PET-OMAD-S (machine-learned potential) gives TiTaGe2 (R-3m) an atomic volume of 17 Å^3/atom.
r²SCAN predicts that BaSrO2 (Pmmn) has an atomic volume of 19 Å^3/atom.